Simulation summary

Calculations on rhombohedral NbRuLi2O6 in R3, #146 with DFT-r2SCAN yield a theoretical smallest valence-to-conduction band separation at the same k-point of 1.23 eV.

Calculations on orthorhombic MnUO4 (manganese uranate) in Imma, #74 with DFT-PBE yield a largest atomic magnetic moment of 3.77 Bohr magnetons, a magnetisation μ_0M of 0.75 T, a magnitude of the spin polarisation P at the Fermi energy of 100 % and an energy of the lowest non-ferromagnetic order relative to the ferromagnetic state of 10 meV per magnetic atom.